compound & space group & functional & result \\
\hline
trigonal S3Se3SnZr2 & P3m1 & vdW-DF3-opt2 & cell volume (9 atoms) 215.9 Å³ \\
triclinic P2Sb2SiSnZn2 & P1 & LDA & volume of the conventional unit cell 189.4 Å³; number of formula units Z 1 \\
monoclinic Fe5Li5Ni2O12 & C2 & r2SCAN+U & cell volume (Z = 2) 431.5 Å³; volume per atom 8.990 Å³ \\
monoclinic LaLuS3 & P21/m & PBE & unit cell volume (Z = 2) 247.5 Å³ \\